HISS predicts that Hf1 Se1 (No. 194) (using the TiSe cell parameters) has a lowest optical phonon at the zone centre (negative if imaginary) of 164.3 cm⁻¹.

r²SCAN predicts that C1 N1 O1 Ti6 (No. 102) has a volume of 12.5 Å³ per atom.

HSE06+D3 predicts that Bi1 Sb1 Se4 (No. 2) (remark: doubtful) has an energy of mixing from SbSe2 and BiSe2 in the C2/m structure of 1.031 meV/atom.

r²SCAN+rVV10 with HSE06 band edges gives S on Sb's site in kermesite (Sb2OS2) (P-1) (site 2i at 0.01 0.16 0.13) a transition level above valence band (+1/-1) of 1.50 eV.